Computed values

rhombohedral V2CGa (R-3m) was studied in LDA, where its unit cell volume (hexagonal axes, 12 atoms) equals 137.1 Å³.
hexagonal AlB2 (aluminum diboride) (P6/mmm) was studied in HISS, where its unit cell volume equals 24.94 Å³ and its number of formula units Z equals 1.
Within r2SCAN, monoclinic ordered CuGe2Sb0.5As2.5 (Cm) is found to have a volume of the unit cell (24 atoms) of 551.2 Å³ and a volume per atom of 22.97 Å³.
hcp scandium was studied in r2SCAN, where its cell volume V equals 49.95 Å³ and its number of atoms in the cell equals 2.
Within vdW-DF2, hexagonal PdSe (palladium(II) selenide) (P63mc) is found to have a volume of the conventional unit cell (Z = 2) of 103.8 Å³.
Within LDA, perovskite barium stannate is found to have a unit cell volume of 69.32 Å³ and a number of atoms in the cell of 5.
Within PET-OMat-S (machine-learned potential), orthorhombic MnFe14Si (Cmmm) is found to have a unit cell volume of 361.2 Å³ and a number of formula units Z of 2.
monoclinic Hf4S5Se3 (Cm) was studied in MACE-MPA-0+D3(BJ) (machine-learned potential), where its volume of the conventional unit cell equals 538.4 Å³ and its number of formula units Z equals 2.
Within PBEsol, Sc2Ti2BiSb (I4mm) is found to have a unit cell volume (Z = 2) of 250.2 Å³.
Within PET-OMat-S (machine-learned potential), trigonal Cd8S5Se3 (P3m1) is found to have a conventional cell volume of 440.3 Å³ and a number of formula units Z of 1.
cubic Nd8Pt9Sb7 (F-43m) was studied in r2SCAN, where its volume of the unit cell (96 atoms) equals 2424 Å³.
Within PBEsol, Ba3SSe2 (Immm) is found to have a unit cell volume of 409.4 Å³, a number of atoms in the cell of 12 and a volume per atom of 34.12 Å³.